crystal; space group; method; unit cell volume [Å³]; number of atoms in the cell
Cs2S2; Immm; DFT-r2SCAN; 344.4; 8